Q: What does PBE give for rock-salt europium(II) oxide?
A: The magnetic moment per atom is 3.5 μB/atom.
When EuO (Fm-3m) is measured, the saturation moment per atom is 3.4 μB (NaCl type, 0 K).

Task: estimate the r2SCAN result for monoclinic EuLiO6PoSr [Pc].
Answer: magnetic moment per atom 0.6 μB/atom

Q: What does r2SCAN give for orthorhombic TiFeNiPt intermetallic [Pmmm]?
A: The magnetic moment per atom is 0.5 μB/atom.

Q: What does r2SCAN give for hexagonal manganese zinc tin carbide Mn4ZnSnC2 [P-6m2]?
A: The magnetic moment per atom is 0.0 μB/atom.

Task: estimate the r2SCAN result for orthorhombic GdYPt2Ga4 intermetallic [Amm2].
Answer: magnetic moment per atom 0.0 μB/atom

Q: What does r2SCAN+U give for Tl2Mn(SeO4)2·6H2O [P21/c]?
A: The magnetic moment per atom is 0.2 μB/atom.

Q: What does r2SCAN give for tetragonal titanium antimonide Ti2Sb [I4/mmm]?
A: The magnetic moment per atom is 0.0 μB/atom.

Task: estimate the r2SCAN+D3 result for Th3P4-type La3S4.
Answer: magnetic moment per atom 0.0 μB/atom

Q: What does r2SCAN give for MnGaAl2 [I4/mmm]?
A: The magnetic moment per atom is 0.0 μB/atom.

Task: estimate the r2SCAN+rVV10 result for monoclinic gold ruthenium fluoride AuRuF6 [C2/m].
Answer: magnetic moment per atom 0.0 μB/atom

Task: estimate the r2SCAN result for cubic potassium zinc palladium fluoride K4Zn3PdF12 [Im-3m].
Answer: magnetic moment per atom 0.0 μB/atom

Task: estimate the r2SCAN result for monoclinic MoNi2Pt6 intermetallic [C2/m].
Answer: magnetic moment per atom 0.0 μB/atom

Task: estimate the r2SCAN result for tetragonal MnCo2Ga8 intermetallic [I4/mmm].
Answer: magnetic moment per atom 0.3 μB/atom

Task: estimate the r2SCAN+rVV10 result for orthorhombic Al3Sb3Si4 [Pca21].
Answer: magnetic moment per atom 0.0 μB/atom

Q: What does r2SCAN give for monoclinic thallium titanium fluoride Tl2TiF6 [C2/m]?
A: The magnetic moment per atom is 0.0 μB/atom.

Task: estimate the r2SCAN+U result for rhombohedral thallium tungsten fluoride Tl3WF7 [R3m].
Answer: magnetic moment per atom 0.2 μB/atom

Task: estimate the r2SCANh result for Fe2GeO4 [Fd-3m] (remark: the magnetic order is undecided).
Answer: magnetic moment per atom 0.0 μB/atom

Q: What does r2SCANh give for trigonal sodium manganese fluoride Na2MnF6 [P-31m] (ferromagnetic (10-10) sheets with alternating magnetization)?
A: The magnetic moment per atom is 0.0 μB/atom.

Q: What does r2SCAN give for tetragonal cobalt silicide Co4Si [I4/m] (-1.5% [001] uniaxial strain)?
A: The magnetic moment per atom is 1.3 μB/atom.

Q: What does r2SCAN give for monoclinic Cu2SSe3SiZn [Cm]?
A: The magnetic moment per atom is 0.0 μB/atom.

Q: What does r2SCAN give for tetragonal zinc beryllium telluride ZnBeTe2 [I-42d]?
A: The magnetic moment per atom is 0.0 μB/atom.

Task: estimate the r2SCAN result for cubic Na2O12Pb2S3 [I213].
Answer: magnetic moment per atom 0.0 μB/atom

Task: estimate the r2SCAN+U result for monoclinic calcium titanium oxide Ca3Ti5O12 [C2/c].
Answer: magnetic moment per atom 0.0 μB/atom